Simulation summary

crystal	symmetry	functional	unit cell volume [Å³]	number of formula units Z
Hg2SSe	P-4m2, No. 115	Stillinger-Weber (force field)	106.3	1